Within PBEsol+DMFT, Au1 Ni3 S1 [Pm$\bar{3}$m, #221] is found to have a Sommerfeld coefficient γ of 27.145 mJ/(mol K²).
C1 Hf1 N2 Nb3 [Imm2, #44] was studied in PBEsol+DMFT, where its Sommerfeld coefficient γ equals 8.561 mJ/(mol K²).
Within PBEsol+DMFT, Co2 Fe1 Ir6 Zr3 [C2/m, #12] (remark: not the ground state) is found to have a Sommerfeld coefficient γ of 60.53 mJ/(mol K²).
Au2 Mg1 Ti1 [P6$_{3}$/mmc, #194] (at the lattice parameters of MgScAu$_{2}$) was studied in PBEsol+DMFT, where its Sommerfeld coefficient γ equals 11.272 mJ/(mol K²).
Within PBEsol+DMFT, Co2 N1 [P$\bar{3}$1m, #162] is found to have a Sommerfeld coefficient γ of 14.628 mJ/(mol K²).
Al3 Ti1 [Pmmm, #47] was studied in PBEsol+DMFT, where its Sommerfeld coefficient γ equals 5.392 mJ/(mol K²).
MoPt2-type VPt$_{2}$ was studied in PBEsol+DMFT, where its Sommerfeld coefficient γ equals 6.204 mJ/(mol K²).
Within PBEsol+DMFT, Co2 Cu2 Mo1 Ni8 W3 [I4/mmm, #139] is found to have a Sommerfeld coefficient γ of 95.62 mJ/(mol K²).
Fe1 Ga1 Si2 [Cmcm, #63] was studied in PBEsol+DMFT, where its Sommerfeld coefficient γ equals 4.484 mJ/(mol K²).
Ga4 Ni1 Pt2 Y1 [R$\bar{3}$m, #166] was studied in PBEsol+DMFT, where its Sommerfeld coefficient γ equals 8.544 mJ/(mol K²).
Sr3CuIrO6 [C2/c] was studied in PBEsol+DMFT, where its Sommerfeld coefficient γ equals 57.02 mJ/(mol K²).
VRh [P4/mmm] was studied in PBEsol+DMFT, where its Sommerfeld coefficient γ equals 7.136 mJ/(mol K²).